First-principles data

Crystal	Symmetry	Theory	Result
Nb-Al-Pb compound Nb6AlPb	Pm-3	PET-MAD-S 1.6 (machine-learned potential)	unit cell volume (Z = 1) 147.5 Å³
K2Fr2Br3Cl	Pm	HSE06	conventional cell volume 343.0 Å³; number of formula units Z 1
sodium lithium antimonide (Na2LiSb)	F-43m	HSE06	conventional cell volume 367.4 Å³; number of formula units Z 4
Li7Pb2	P-3m1	r²SCAN	cell volume 166.1 Å³; number of atoms in the cell 9
SnGeSi4O12	C222	PBE	unit cell volume 563.1 Å³; number of atoms in the cell 36
lithium barium antimonide (LiBaSb)	P63/mmc	r²SCAN	unit cell volume (6 atoms) 192.8 Å³
CuCNO	P63mc	PBEsol	unit cell volume (Z = 2) 95.29 Å³; volume per atom 11.91 Å³
sodium palladium fluoride (NaPdF3)	P21/m	r²SCAN	unit-cell volume 140.3 Å³; number of formula units Z 2; volume per atom 14.03 Å³
SrAg2PtGe	I4mm	r2SCAN+SOC	volume of the conventional unit cell 212.6 Å³; number of atoms in the cell 10; volume per atom 21.26 Å³
tetragonal barium yttrium tantalate	-	r²SCAN	unit cell volume 301.8 Å³; number of formula units Z 2; volume per atom 15.09 Å³
Ge2Si	P3m1	LDA	unit-cell volume 126.0 Å³; number of atoms in the cell 6
Sc9Ge11	Pmmn	r²SCAN	unit-cell volume (Z = 4) 1523 Å³
lanthanum trihydride	Fm-3m	PBEsol	cell volume V 166.5 Å³; number of formula units Z 4
thallium bismuth sulfide	R-3m	LDA	cell volume V (hexagonal axes) 303.5 Å³; number of atoms in the cell 12
Ta4MnFeB4	P4/mnc	r²SCAN	unit cell volume (20 atoms) 223.8 Å³; volume per atom 11.19 Å³
Mo-Zn compound MoZn5	P-3m1	r²SCAN	cell volume V (12 atoms) 169.9 Å³; volume per atom 14.16 Å³
double perovskite DyBa2SbO6	-	MACE-MPA-0 (machine-learned potential)	volume of the unit cell (Z = 4) 618.0 Å³
Ti10GaSb6	P-31m	r²SCAN	cell volume V 312.5 Å³; number of formula units Z 1
Sr2Pb4Sb3As	Cm	r²SCAN	cell volume 686.8 Å³; number of atoms in the cell 20
hafnium silver gallium nitride (Hf4AgGaN2)	P-6m2	PET-MAD-S 1.6 (machine-learned potential)	unit cell volume 126.0 Å³; number of formula units Z 1; volume per atom 15.75 Å³
cadmium selenide	Fm-3m	PBEsol+SOC	cell volume V (Z = 4) 179.3 Å³
wurtzite aluminum nitride	P63mc	PBE	unit-cell volume 42.68 Å³; number of formula units Z 2
V2CGe	R3m	PBEsol	unit cell volume (hexagonal axes, Z = 3) 137.8 Å³; volume per atom 11.49 Å³
cesium sodium indium silicide (CsNaIn2Si2)	P4mm	PBEsol	cell volume V 177.9 Å³; number of formula units Z 1